Simulation summary

crystal & symmetry & theory & result \\
\hline
LiAgBa2F6 & Fm-3m & SevenNet-l3i5 (machine-learned potential) & conventional cell volume 628.4 Å³; number of atoms in the cell 40; volume per atom 15.71 Å³ \\
B11 TiAu & P4/nmm & MACE-MPA-0 (machine-learned potential) & unit cell volume (4 atoms) 67.37 Å³; volume per atom 16.84 Å³ \\
CsAl2SbTe2 & P-4m2, tetragonal & optB86b-vdW & unit cell volume (Z = 1) 204.7 Å³; volume per atom 34.11 Å³ \\
RbKNa2Br4 & R-3m, rhombohedral & r2SCAN+rVV10 & unit cell volume (hexagonal axes, 24 atoms) 747.6 Å³; volume per atom 31.15 Å³ \\
ordered chalcopyrite zinc tin phosphide & - & BLYP & volume of the unit cell 394.1 Å³; number of formula units Z 4; volume per atom 24.63 Å³ \\
gallium nitride & - & DFT (LDA) & unit-cell volume 44.89 Å³; number of atoms in the cell 4 \\
BaSn3O4 & P-62c, hexagonal & hybrid DFT (HSE06) & volume of the unit cell (16 atoms) 312.6 Å³ \\
GeSiCSn & Pmn21, orthorhombic & DFT-PBEsol & unit cell volume (8 atoms) 145.5 Å³ \\